CsVIO6 [P312]
functional: r2SCAN shifted to the HSE06 gap
n⊥c (λ = 589 nm): 2.04
refractive index at 589 nm for light polarized along c: 1.80

Na2LiCdCl5 [Cmc2_1]
functional: r2SCAN shifted to the HSE06 gap
a-axis refractive index at 589 nm: 1.71
refractive index along the b axis at 589 nm: 1.72
refractive index at 589 nm for light polarized along c: 1.70

scheelite-type NaBiW2O8 [I-4]
functional: r2SCAN shifted to the HSE06 gap
n⊥c (λ = 589 nm): 2.24
refractive index at 589 nm for light polarized along c: 2.16

NH4Cu(HSeO3)2Cl [Pnma]
functional: r2SCAN shifted to the HSE06 gap
a-axis refractive index at 589 nm: 1.80
refractive index along the b axis at 589 nm: 1.71
refractive index at 589 nm for light polarized along c: 1.75

Rb5(HF2)F4·2H2O [Pccn]
functional: r2SCAN shifted to the HSE06 gap
a-axis refractive index at 589 nm: 1.43
refractive index along the b axis at 589 nm: 1.44
refractive index at 589 nm for light polarized along c: 1.44

LiFe3Cl8 [C2/m]
functional: r2SCAN+U+rVV10 shifted to the HSE06 gap
real part of the refractive index at 589 nm with the electric field 56° off the a axis: 1.92
refractive index along the b axis at 589 nm: 1.99
refractive index at 21° from [001] at a wavelength of 589 nm: 2.14

CsSrPdF6 [Imma]
functional: r2SCAN shifted to the HSE06 gap
a-axis refractive index at 589 nm: 1.61
refractive index along the b axis at 589 nm: 1.85
refractive index at 589 nm for light polarized along c: 1.62

LiRuCl6 [C2/m]
functional: r2SCAN+rVV10 shifted to the HSE06 gap
refractive index at 589 nm for light polarized at 33° to b: 3.06
refractive index at 40° from [001] at a wavelength of 589 nm: 2.98
real part of the refractive index at 589 nm with the electric field 30° off the a axis: 3.61

Mn2FeF6 [P42/mnm]
functional: r2SCAN+U shifted to the HSE06 gap
n⊥c (λ = 589 nm): 1.53
refractive index at 589 nm for light polarized along c: 1.55

Sr2CdRhO6 [P2_1/c]
functional: r2SCAN shifted to the HSE06 gap
refractive index along the b axis at 589 nm: 2.63
real part of the refractive index at 589 nm with the electric field 50° off the a axis: 2.77
refractive index at 15° from [001] at a wavelength of 589 nm: 3.03

CsKS [Pnma]
functional: r2SCAN+rVV10 shifted to the HSE06 gap
a-axis refractive index at 589 nm: 1.98
refractive index along the b axis at 589 nm: 1.96
refractive index at 589 nm for light polarized along c: 1.98

LaCuZnAs2 [P3m1]
functional: r2SCAN shifted to the HSE06 gap
n⊥c (λ = 589 nm): 4.35
refractive index at 589 nm for light polarized along c: 3.95